Calculated properties

| Crystal | Space group | Method | ΔE_f [eV per atom] |
|---|---|---|---|
| monoclinic ZrTiFe₇ | Cm | MACE-MPA-0 (machine-learned potential) | -0.15 |